Simulation summary

Li$_{3}$Tl$_{2}$ [R$\bar{3}$m]; r2SCAN; 6s orbital population per Tl atom (occupied states) 1.4; occupied Tl 6s band center relative to the Fermi level -6.60 eV; 6p orbital population per Tl atom (occupied states) 2.5; occupied Tl 6p band center relative to the Fermi level -2.08 eV